DFT results

With r2SCAN meta-GGA, we obtain for YTi2Ge2 (I4/mmm) an interband ε2 (3 eV) of 12 and an interband ε2 (5 eV) of 12.
With r2SCAN meta-GGA, we obtain for orthorhombic La4Ni3Au (Pmm2) an interband ε2 (3 eV) of 13 and an interband ε2 (5 eV) of 5.1.
Calculations on V3W3B4 (Amm2) with r2SCAN meta-GGA yield an interband ε2 (0.5 eV) of 65, an interband ε2 (0.75 eV) of 48, an interband ε2 (1 eV) of 41, an interband ε2 (1.25 eV) of 40, an interband ε2 (1.5 eV) of 33 and an interband ε2 (2 eV) of 27.
Calculations on tetragonal La2MgPd3Al4 (P-4m2) with r2SCAN meta-GGA yield an interband ε2 (0.5 eV) of 82, an interband ε2 (0.75 eV) of 50, an interband ε2 (1 eV) of 30, an interband ε2 (1.25 eV) of 23, an interband ε2 (1.5 eV) of 17 and an interband ε2 (2 eV) of 12.
Calculations on tetragonal BaCa2Ag2 (I4/mmm) with r2SCAN meta-GGA yield an interband ε2 (3 eV) of 2.1 and an interband ε2 (5 eV) of 2.8.
Calculations on orthorhombic TiNbIrPt (Pmmm) with r2SCAN meta-GGA yield an interband ε2 (3 eV) of 21 and an interband ε2 (5 eV) of 12.
Calculations on tetragonal SrMg2Ni2 (I4/mmm) with r2SCAN meta-GGA yield an interband ε2 (0.5 eV) of 45, an interband ε2 (0.75 eV) of 21, an interband ε2 (1 eV) of 23, an interband ε2 (1.25 eV) of 28, an interband ε2 (1.5 eV) of 25 and an interband ε2 (2 eV) of 20.
With r2SCAN meta-GGA, we obtain for tetragonal Sc2MgRuC (P4/mmm) an interband ε2 (0.5 eV) of 12, an interband ε2 (0.75 eV) of 17, an interband ε2 (1 eV) of 25, an interband ε2 (1.25 eV) of 24, an interband ε2 (1.5 eV) of 28 and an interband ε2 (2 eV) of 19.
With r2SCAN meta-GGA, we obtain for orthorhombic SrAu10Bi (Pmmm) an interband ε2 (0.5 eV) of 58, an interband ε2 (0.75 eV) of 54, an interband ε2 (1 eV) of 50, an interband ε2 (1.25 eV) of 32, an interband ε2 (1.5 eV) of 25 and an interband ε2 (2 eV) of 14.
Calculations on Dy2BiO2 (I4/mmm) with r2SCAN meta-GGA yield an interband ε2 (3 eV) of 1.4 and an interband ε2 (5 eV) of 9.0.
Calculations on MoRh7 (Fm-3m) with r2SCAN meta-GGA yield an interband ε2 (3 eV) of 19 and an interband ε2 (5 eV) of 4.9.
With r2SCAN meta-GGA, we obtain for monoclinic CaAu3Sn2 (C2/m) an interband ε2 (3 eV) of 14 and an interband ε2 (5 eV) of 5.0.